First-principles data

| compound | space group | theory | remark | result |
|---|---|---|---|---|
| half-Heusler FeZrTe | - | HSE06 | - | calculated least direct gap 2.54 eV; calculated band gap with spin-orbit coupling 1.77 eV; calculated least direct gap with spin-orbit coupling 2.51 eV |
| Li2ZnF4 | #12 | HSE06 | - | calculated least direct gap 7.68 eV |
| Cs2NpSnTe4 | #10 | HSE06 | - | calculated least direct gap 0.53 eV |
| Cu2MgGeSe4 | Pmn21 | HSE06 | - | calculated least direct gap 1.37 eV |
| Na3Sc3HfO8 | #166 | HSE06 | - | calculated least direct gap 5.81 eV; calculated band gap with spin-orbit coupling 5.76 eV; calculated least direct gap with spin-orbit coupling 5.76 eV |
| Pb3ZnNb2O9 | #8 | r²SCAN | - | calculated least direct gap 2.85 eV |
| BaMgCdF6 | #74 | HSE06 | - | calculated least direct gap 6.65 eV; calculated band gap with spin-orbit coupling 6.65 eV |
| ScHBr2 | #194 | HSE06 | - | calculated least direct gap 3.71 eV; calculated band gap with spin-orbit coupling 3.50 eV |
| Rb2TcCl5F | #107 | HSE06 | - | calculated least direct gap 3.34 eV |
| ordered Ba0.75Sr0.25S | #65 | r²SCAN+rVV10 | - | calculated least direct gap 2.53 eV |
| Ag2VCO2F6 | #2 | r²SCANh | - | calculated least direct gap 2.40 eV; density 3.75 g/cm³ |
| NaCrP2Se6 | C2 | HSE06 | - | calculated least direct gap 2.04 eV |
| Rb2CrU2Se6 | #12 | HSE06 | - | calculated least direct gap 0.56 eV |
| PbSnTe2 | #160 | HSE06 | - | calculated least direct gap 1.25 eV; calculated band gap with spin-orbit coupling 0.17 eV; calculated least direct gap with spin-orbit coupling 0.54 eV |
| CsRbBi2 | P21 | HSE06 | - | calculated least direct gap 0.78 eV; calculated band gap with spin-orbit coupling 0.42 eV |
| CsSmTiS4 | #11 | HSE06 | 4f levels left out | calculated least direct gap 3.13 eV |